Simulation summary

According to r2SCAN+rVV10, Hg2WO4 [C2/c, No. 15] (evaluated at temperature T = 600 K) has a median group velocity vg of the heat carriers in the direction of maximum thermal conductivity of 1.8 km/s and a median lifetime of heat-carrying phonons along the direction of highest thermal conductivity of 6.1 ps.
According to r2SCAN+rVV10, NbP2S6 [P1, No. 1] (evaluated at temperature T = 600 K) has a median group velocity vg of the heat carriers in the direction of maximum thermal conductivity of 2.3 km/s and a median lifetime of heat-carrying phonons along the direction of highest thermal conductivity of 6.7 ps.
According to r2SCAN, MgHgS2 [Cm] (at 300 K) has a median group velocity vg of the heat carriers in the direction of maximum thermal conductivity of 2.1 km/s and a median lifetime of heat-carrying phonons along the direction of highest thermal conductivity of 3.3 ps.
According to r2SCAN, CsZr2(AsO4)3 [R-3c, No. 167] (evaluated at temperature T = 300 K) has a median heat-carrier speed of 2.2 km/s.
At the r2SCAN+rVV10 level, CaCuVTe3 [P21/m] (at 300 K) shows a median group velocity vg of the heat carriers in the direction of maximum thermal conductivity of 1.3 km/s and a median lifetime of heat-carrying phonons along the direction of highest thermal conductivity of 4.4 ps.
At the r2SCAN+rVV10 level, NbBr4 [C2/m, No. 12] (evaluated at temperature T = 600 K) shows a median group velocity vg of the heat carriers in the direction of maximum thermal conductivity of 1.6 km/s and a median lifetime of heat-carrying phonons along the direction of highest thermal conductivity of 2.3 ps.
At the r2SCAN+rVV10 level, CuBr2 [C2/m, No. 12] (evaluated at temperature T = 300 K) shows a median group velocity vg of the heat carriers in the direction of maximum thermal conductivity of 2.8 km/s and a median lifetime of heat-carrying phonons along the direction of highest thermal conductivity of 6.4 ps.
According to r2SCAN+rVV10, PtGe2Te2S2 [C2/m] (at 300 K) has a median phonon group velocity (heat-carrying modes, minimum-κ direction) of 1.1 km/s and a median relaxation time of heat-carrying phonons along the lowest-κ direction of 93 ps.
According to r2SCAN+U, Fe2(HPO3)3 [P6_3/m, No. 176] (evaluated at temperature T = 600 K) has a median group velocity vg of the heat carriers in the direction of maximum thermal conductivity of 2.9 km/s.
At the r2SCAN+rVV10 level, CsPdTe [C2/m, No. 12] (evaluated at temperature T = 300 K) shows a median group velocity vg of the heat carriers in the direction of maximum thermal conductivity of 1.5 km/s and a median lifetime of heat-carrying phonons along the direction of highest thermal conductivity of 4.7 ps.
According to r2SCAN+U, CaNiP4O12 [C2/c, No. 15] (evaluated at temperature T = 300 K) has a median heat-carrier speed of 2.5 km/s.
At the r2SCAN level, Ga4SnO8 [C2/m, No. 12] (evaluated at temperature T = 300 K) shows a median phonon group velocity (heat-carrying modes, minimum-κ direction) of 2.5 km/s and a median relaxation time of heat-carrying phonons along the lowest-κ direction of 22 ps.